{"compound": "BaCa2PBi", "space_group": "P4mm", "method": "PET-MAD-S 1.6 (machine-learned potential)", "VRH shear modulus G [GPa]": 14.96, "Young's modulus E in the Hill approximation [GPa]": 37.97, "C11 [GPa]": 63.07, "C12 [GPa]": 9.54, "C13 [GPa]": 18.24, "C33 [GPa]": 34.07}
{"compound": "Ca2HgO2Br2", "space_group": "C2/m", "method": "MACE-MPA-0+D3(BJ) (machine-learned potential)", "VRH shear modulus G [GPa]": 14.03, "Young's modulus E in the Hill approximation [GPa]": 38.45, "polycrystalline Poisson's ratio ν (Hill average)": 0.370, "polycrystalline longitudinal sound velocity [km/s]": 3.576, "polycrystalline transverse sound velocity [km/s]": 1.623, "elastic-constant Debye temperature TD [K]": 197.3}
{"compound": "NiGeO3", "space_group": "No. 161", "method": "PET-OMat-S (machine-learned potential)", "remark": "not the ground state", "VRH shear modulus G [GPa]": 102.0, "Young's modulus E in the Hill approximation [GPa]": 259.1, "C11 [GPa]": 344.8, "C12 [GPa]": 137.3, "C13 [GPa]": 102.4, "C33 [GPa]": 317.6}
{"compound": "ordered SnSSe0.5Te0.5", "space_group": "No. 11", "method": "PET-OMat-S (machine-learned potential)", "remark": "doubtful: it relaxed to a cell whose proportions differ from the given one's by over 8%", "VRH shear modulus G [GPa]": 7.87, "Young's modulus E in the Hill approximation [GPa]": 19.38, "polycrystalline Poisson's ratio ν (Hill average)": 0.232, "polycrystalline longitudinal sound velocity [km/s]": 2.241, "polycrystalline transverse sound velocity [km/s]": 1.324, "elastic-constant Debye temperature TD [K]": 138.6}
{"compound": "Hg2SiTe4", "space_group": "No. 121", "method": "MACE-MPA-0 (machine-learned potential)", "VRH shear modulus G [GPa]": 11.47, "Young's modulus E in the Hill approximation [GPa]": 27.65, "C11 [GPa]": 24.79, "C12 [GPa]": 5.97, "C13 [GPa]": 13.17, "C33 [GPa]": 30.92}
{"compound": "VWB4", "space_group": "No. 51", "method": "MACE-MPA-0 (machine-learned potential)", "VRH shear modulus G [GPa]": 190.1, "Young's modulus E in the Hill approximation [GPa]": 470.4, "polycrystalline Poisson's ratio ν (Hill average)": 0.237, "polycrystalline longitudinal sound velocity [km/s]": 7.722, "polycrystalline transverse sound velocity [km/s]": 4.533, "elastic-constant Debye temperature TD [K]": 738.4}
{"compound": "alpha-PbO2-type GeO2", "space_group": "No. 60", "method": "DFT-PBEsol", "VRH shear modulus G [GPa]": 133.4, "Young's modulus E in the Hill approximation [GPa]": 337.6, "polycrystalline Poisson's ratio ν (Hill average)": 0.266, "polycrystalline longitudinal sound velocity [km/s]": 8.164, "polycrystalline transverse sound velocity [km/s]": 4.611, "expt.": "GeO2 (amorphous): Poisson's ratio 0.21, longitudinal speed of sound 3.61 km/s (290 K); GeO2 (amorphous, glass): Young's modulus 43.3 GPa; GeO2 (rutile, P42/mnm): shear modulus 150.9 GPa (293 K, Hill average of single-crystal elastic constants, ultrasonic pulse), transverse speed of sound 4.9 km/s (298 K)"}
{"compound": "Hf2Sn", "space_group": "No. 140", "method": "PET-OMat-S (machine-learned potential)", "VRH shear modulus G [GPa]": 55.95, "Young's modulus E in the Hill approximation [GPa]": 143.3, "C11 [GPa]": 166.3, "C12 [GPa]": 76.58, "C13 [GPa]": 74.30, "C33 [GPa]": 202.7}